triclinic SrAg<sub>2</sub>NpCl<sub>8</sub> (P-1) | r2SCAN+rVV10 shifted to the HSE06 gap | calculated onset above band gap 0.02 eV | onset of direct absorption at 10 per μm 5.24 eV | direct absorption at 589 nm 0.00 per μm | efficiency of an ideal solar cell 0.5 μm thick by direct absorption 12.1 %
monoclinic ErBiO<sub>4</sub> (C2/c) | r2SCAN shifted to the HSE06 gap (remark: 4f levels left out) | calculated onset above band gap 0.15 eV | onset of direct absorption at 10 per μm 3.05 eV | direct absorption at 589 nm 0.00 per μm | efficiency of an ideal solar cell 0.5 μm thick by direct absorption 14.7 %
SrLaAuTeSe2 (Cmcm) | r2SCAN+rVV10 shifted to the HSE06 gap | calculated onset above band gap 0.33 eV | onset of direct absorption at 10 per μm 2.76 eV | direct absorption at 589 nm 1.4 per μm | efficiency of an ideal solar cell 0.5 μm thick by direct absorption 18.9 %
Al3AsSe3 (Cm) | r2SCAN+rVV10 shifted to the HSE06 gap | calculated onset above band gap 1.10 eV | onset of direct absorption at 10 per μm 3.92 eV | direct absorption at 589 nm 0.023 per μm | efficiency of an ideal solar cell 0.5 μm thick by direct absorption 5.2 %
hexagonal AgRhSe<sub>2</sub> (P6<sub>3</sub>/mmc) | r2SCAN shifted to the HSE06 gap | calculated onset above band gap 0.67 eV | onset of direct absorption at 10 per μm 1.75 eV | direct absorption at 589 nm 20 per μm | efficiency of an ideal solar cell 0.5 μm thick by direct absorption 14.7 %
monoclinic Na<sub>2</sub>UNp<sub>2</sub>S<sub>6</sub> (C2/m) | r2SCAN+rVV10 shifted to the HSE06 gap | calculated onset above band gap 0.18 eV | onset of direct absorption at 10 per μm 1.82 eV | direct absorption at 589 nm 22 per μm | efficiency of an ideal solar cell 0.5 μm thick by direct absorption 25.0 %
Be2GeSiAs4 (I-4) | r2SCAN shifted to the HSE06 gap | calculated onset above band gap 0.88 eV | onset of direct absorption at 10 per μm 2.85 eV | direct absorption at 589 nm 0.92 per μm | efficiency of an ideal solar cell 0.5 μm thick by direct absorption 12.1 %
CrNbF6 (I4/mmm) | r2SCAN+U shifted to the HSE06 gap | calculated onset above band gap 1.48 eV | onset of direct absorption at 10 per μm 4.02 eV | direct absorption at 589 nm 0.00 per μm | efficiency of an ideal solar cell 0.5 μm thick by direct absorption 0.5 %
rhombohedral AuRhF<sub>6</sub> (R-3) | r2SCAN shifted to the HSE06 gap | calculated onset above band gap 0.00 eV | onset of direct absorption at 10 per μm 1.51 eV | direct absorption at 589 nm 66 per μm | efficiency of an ideal solar cell 0.5 μm thick by direct absorption 30.1 %
tetragonal Ca<sub>8</sub>AuAs<sub>5</sub> (I-4) | r2SCAN shifted to the HSE06 gap+SOC | calculated onset above band gap 0.23 eV | onset of direct absorption at 10 per μm 1.71 eV | direct absorption at 589 nm 24 per μm | efficiency of an ideal solar cell 0.5 μm thick by direct absorption 26.0 %
monoclinic Sr<sub>4</sub>GeTeBr<sub>2</sub> (P2/m) | r2SCAN+rVV10 shifted to the HSE06 gap | calculated onset above band gap 0.04 eV | onset of direct absorption at 10 per μm 1.61 eV | direct absorption at 589 nm 19 per μm | efficiency of an ideal solar cell 0.5 μm thick by direct absorption 15.3 %
tetragonal AgIn<sub>3</sub>P<sub>2</sub>Se<sub>2</sub> (P-4m2) | r2SCAN+rVV10 shifted to the HSE06 gap | calculated onset above band gap 0.04 eV | onset of direct absorption at 10 per μm 2.25 eV | direct absorption at 589 nm 6.4 per μm | efficiency of an ideal solar cell 0.5 μm thick by direct absorption 28.5 %